DFT results

A (001) slab of Co4InS8 (F-43m, #216) (9.6 Å thin film) was studied in PBEsol+DMFT, where its electronic specific-heat coefficient γ equals 19.62 mJ/(mol K²).

CoNi3Se4 (P-43m, #215) was studied in PBEsol+DMFT, where its electronic specific-heat coefficient γ equals 28.624 mJ/(mol K²).